First-principles data

According to r2SCAN+rVV10, PbSnI4 (C2/m) has an electron effective mass m* (in-plane) of 0.27 m_0, an electron DOS effective mass of 0.43 m_0, a conduction-band effective DOS at 300 K of 7.1e+18 cm⁻³, an energy separation between the two lowest conduction bands of 0.50 eV, a hole mass of 1.2 m_0 and an in-plane hole effective mass of 1.4 m_0.

According to r2SCAN+rVV10, PbGaCl3 (C2/m) has an electron effective mass m* (in-plane) of 0.55 m_0, an electron DOS effective mass of 1.1 m_0, a conduction-band effective DOS at 300 K of 2.8e+19 cm⁻³, an energy separation between the two lowest conduction bands of 0.22 eV, a hole mass of 2.9 m_0 and an in-plane hole effective mass of 4.3 m_0.

According to r2SCAN+rVV10, triclinic PdSeICl (P-1) has an electron effective mass m* (in-plane) of 0.70 m_0, an electron DOS effective mass of 1.2 m_0, a conduction-band effective DOS at 300 K of 3.3e+19 cm⁻³, an energy separation between the two lowest conduction bands of 0.08 eV, a hole mass of 0.99 m_0 and an in-plane hole effective mass of 0.99 m_0.

At the r2SCAN+rVV10 level, monoclinic RbTcBr5 (C2/c) shows an electron effective mass m* (in-plane) of 0.50 m_0, an electron DOS effective mass of 2.5 m_0, a conduction-band effective DOS at 300 K of 9.9e+19 cm⁻³, a gap to the next-higher conduction band in the same spin channel of 0.37 eV, a hole mass of 4.8 m_0 and an in-plane hole effective mass of 7.0 m_0.